Simulation summary

With r²SCAN shifted to the HSE06 gap, we obtain for N4Na3O12Tl (R32, No. 155) a long-wavelength index of refraction of 1.64, an ε∞ of 2.70, a refractive index at 589 nm of 1.67, a long-wavelength Δn of 0.293, a 589 nm birefringence of 0.321 and an Abbe no. of 28.

Calculations on RbSr2US5 (Immm) with r²SCAN+rVV10 shifted to the HSE06 gap yield a long-wavelength index of refraction of 2.25, an ε∞ of 5.05, a refractive index at 589 nm of 2.49, a long-wavelength Δn of 0.109, a 589 nm birefringence of 0.088 and an E_onset (direct absorption, α = 1/μm) of 2.23 eV.

With r²SCAN+rVV10 shifted to the HSE06 gap, we obtain for K2LiAgTe2 (Ibam) a long-wavelength index of refraction of 2.30, an ε∞ of 5.27, a refractive index at 589 nm of 2.50, a long-wavelength Δn of 0.032, a 589 nm birefringence of 0.058 and an E_onset (direct absorption, α = 1/μm) of 2.51 eV.

With r²SCAN+U shifted to the HSE06 gap, we obtain for Na5O5U (C2/m, No. 12) a long-wavelength index of refraction of 1.74, an ε∞ of 3.04, a refractive index at 589 nm of 1.78, a long-wavelength Δn of 0.045, a 589 nm birefringence of 0.045 and an Abbe no. of 29.